Compound  Space group  System  Functional  Remark  Result
Sr0.5Ba1.5Nb5O9  P4/mmm  disordered solid solution  DFT (r2SCAN)  -  energy of formation -2.81 eV/atom
orthorhombic ordered Cs0.6Na0.4I  Immm  -  r2SCAN+rVV10  -  energy above hull 23 meV/atom; cohesive energy 2.83 eV/atom; density 4.13 g/cm³; formation energy with spin-orbit coupling -1.634 eV/atom
tetragonal silver aluminum selenide (101) deposited on cubic indium phosphide (110)  -  -  r2SCAN+rVV10  -  work of separation 0.626 J/m²; shortest distance across 2.46 Å; interface dipole -0.113 eV
C  Fd-3m  Sn on C's site next to interstitial C  hybrid DFT (HSE06)  Sn_C–C_i(+1) may not be converged; Sn_C–C_i(0) may not be converged  transition level above valence band (+1/0) 1.14 eV; transition level below conduction band (+1/0) 4.17 eV